YNi5Si3 (space group Pnma)
functional: r2SCAN
average volume of yttrium atoms by Bader partitioning: 13.7 Å^3
average volume of nickel atoms by Bader partitioning: 12.5 Å^3
average volume of silicon atoms by Bader partitioning: 12.9 Å^3

zinc beryllium oxide (Zn$_3$BeO$_4$) (space group Pmn2$_1$)
functional: r2SCAN
fixed-lattice el-ph contribution to dE_g/dT at 300 K: -0.38 meV/K
electron-phonon zero-point renormalization of the band gap (fixed lattice): -318 meV
electron-phonon renormalization of the band gap at 300 K (fixed lattice): -376 meV

CsSc(SeO$_3$)$_2$ (space group Pnma)
functional: r2SCAN
ΔH$_f$: -1.9 eV atom⁻¹

strontium iridium oxide (Sr$_2$IrO$_3$) (space group Immm), (100) face, 5.5 Å slab
functional: HSEsol
remark: doubtful
WF: 3.3 eV

lithium thallium manganese iodide (LiTl$_2$MnI$_6$) (space group P$\bar{1}$)
functional: HSE06
magnitude of the largest Mn magnetic moment within atomic spheres: 4.36 μB

silver monobromide (space group P6$_3$/mmc)
functional: r2SCAN+rVV10
D$_{calc}$: 6.56 g/cm^3
energy relative to the most stable decomposition products: 6 meV/atom
cohesive energy: 2.76 eV atom⁻¹
experiment: AgBr (Fm-3m): density = 6.47 g/cm³ (single crystal, 293 K), cohesive energy = 477 kJ/mol (heats of formation)

lithium sodium gold oxide (Li$_2$NaAuO) (space group P4/mmm)
functional: HSE06
volume: 15 Å3/atom

actinium zinc tantalum oxide (AcZnTaO$_5$) (space group C2/c)
functional: HSE06
calculated bandgap: 5.2 eV

antiperovskite lithium oxide bromide
functional: r2SCAN
ΔH$_f$: -1.8 eV atom⁻¹

intermetallic Ba$_3$Pt$_7$Cu$_2$ (space group R$\bar{3}$m), neutral Ba vacancy (VBa) (20-fold site), 36-site supercell
functional: PBEsol
density of states within about 0.4 eV of the Fermi energy: 0.471 states/eV per atom

alpha-BaZn$_2$As$_2$ (space group Pnma)
functional: PBE
ΔH$_f$: -0.7 eV atom⁻¹

potassium yttrium mercury selenide (KYHgSe$_3$) (space group Cmcm)
functional: r2SCAN+rVV10
conduction-band effective mass: 0.26 mₑ

hafnium niobium oxide (HfNb$_3$O$_6$) (space group R$\bar{3}$)
functional: r2SCAN
position of the strongest infrared absorption band: 657 1/cm
IR intensity of the most intense mode: 4322 km/mol
total infrared absorption intensity: 11314 km/mol
maximum polar LO phonon wavenumber: 777 1/cm

cesium calcium selenide (Cs$_2$CaSe$_2$) (space group Ibam)
functional: PET-OMAD-S (machine-learned potential)
frequency of the lowest Γ-point optical mode (negative values denote imaginary frequencies): 29.33 1/cm

lutetium molybdenum germanide (LuMoGe) (space group Pnma)
functional: r2SCAN
volume: 19 Å3/atom

TiCoNiCu (space group P4mm), (110) surface, 8.4 Å film
functional: mBEEF
remark: doubtful
WF: 4.5 eV

CNGS (calcium niobium gallium silicate)
functional: r2SCAN
shear modulus μ: 39.5 GPa
elastic modulus: 106 GPa
Poisson ratio: 0.34
D$_{calc}$: 4.13 g/cm^3
B: 109 GPa
universal elastic anisotropy (A$_U$): 0.42
experiment: density = 4.15 g/cm³ (langasite type, single crystal, 298 K)

InVO3 (space group R3c)
functional: r2SCAN+U
ΔH$_f$: -2.2 eV atom⁻¹

calcium nickel antimonide (CaNi$_2$Sb$_2$) (space group P4/nmm)
functional: r2SCAN
ΔH$_f$: -0.5 eV atom⁻¹

zinc blende indium monoarsenide (space group F$\bar{4}$3m), Li-on-In substitution (LiIn)
functional: a hydrogen-like model (on r2SCAN+rVV10's band mass)
remark: a hydrogen-like estimate
E$_A$ − E$_V$: 0.02 eV
depth of the defect's deepest level from the nearer band edge: 0.09 eV

intermetallic Rh$_2$CoGa (space group P4/mmm)
functional: r2SCAN
μ_Rh: 0.49 μB
μ_Co: 2.29 μB

cobalt manganese protactinium oxide (CoMnPa$_2$O$_8$) (space group I$\bar{4}$)
functional: r2SCAN+U
m$_e$* in the ab plane: 5.4 mₑ
electron mass parallel to the c-axis: 39 mₑ

intermetallic In$_3$Ga$_8$Sn$_3$ (space group Immm)
functional: r2SCAN
DOS at the Fermi level: 0.41 per eV per atom

nickel cobalt iron oxide (NiCoFeO$_4$) (space group Imma), temp. 300 K
functional: r2SCAN+U
frequency below which phonons contribute 50% of κ$_L$: 86 1/cm
frequency below which phonons contribute 90% of κ$_L$: 214 1/cm